{"formula": "NbP2", "sg": "C2/m, monoclinic", "xc": "WC", "unit cell volume (Z = 4) [Å³]": 189.9, "volume per atom [Å³]": 15.82}
{"formula": "K2Zn13Te14", "sg": "P42/nmc, tetragonal", "xc": "r²SCAN+rVV10", "volume of the unit cell [Å³]": 1667, "number of formula units Z": 2}
{"formula": "B1 PbTe", "xc": "PET-OMAD-S (machine-learned potential)", "unit cell volume [Å³]": 267.1, "number of atoms in the cell": 8}
{"formula": "BaMnSc2S5", "sg": "P21/m", "xc": "r²SCAN+U+rVV10", "conventional cell volume (Z = 4) [Å³]": 832.0}
{"formula": "Hf2PdSb3", "sg": "P-4m2, tetragonal", "xc": "HSE", "volume of the conventional unit cell [Å³]": 131.9, "number of atoms in the cell": 6}
{"formula": "CaPrCo4P4", "sg": "P4/mmm", "xc": "r²SCAN", "cell volume [Å³]": 146.9, "number of atoms in the cell": 10, "volume per atom [Å³]": 14.69}
{"formula": "Ba3Mg2Cu2Bi4", "sg": "P-3m1, trigonal", "xc": "PET-MAD-S 1.6 (machine-learned potential)", "unit-cell volume (Z = 1) [Å³]": 355.1}
{"formula": "Sn2CSi5", "sg": "Cm", "xc": "MACE-MPA-0 (machine-learned potential)", "unit cell volume [Å³]": 323.5, "number of formula units Z": 2}
{"formula": "Pb2HfZrO6", "sg": "P4/mmm, tetragonal", "xc": "GGA-PBE", "unit-cell volume [Å³]": 145.0, "number of formula units Z": 1, "volume per atom [Å³]": 14.50}
{"formula": "AgRhS2", "sg": "P21/m", "xc": "r²SCAN", "unit cell volume [Å³]": 154.6, "number of atoms in the cell": 8}
{"formula": "LaSbTe3", "sg": "P4/nmm, tetragonal", "xc": "r²SCAN+rVV10", "cell volume V [Å³]": 329.2, "number of atoms in the cell": 10}
{"formula": "Ba2PdO2Cl2", "sg": "I4/mmm, tetragonal", "xc": "r²SCAN+rVV10", "unit-cell volume (Z = 2) [Å³]": 284.9}
{"formula": "Al4P3Sb", "sg": "R3m", "xc": "optB88-vdW", "unit cell volume (hexagonal axes) [Å³]": 549.2, "number of atoms in the cell": 24, "volume per atom [Å³]": 22.88}
{"formula": "KRbCa2AsSb", "sg": "P4mm, tetragonal", "xc": "r²SCAN", "conventional cell volume [Å³]": 223.2, "number of formula units Z": 1}
{"formula": "CeGa2", "sg": "Imma, orthorhombic", "xc": "GGA-PBE", "unit-cell volume [Å³]": 260.5, "number of atoms in the cell": 12}
{"formula": "Cd2SeS", "sg": "P4/mmm", "xc": "rev-vdW-DF2", "cell volume [Å³]": 87.25, "number of atoms in the cell": 4}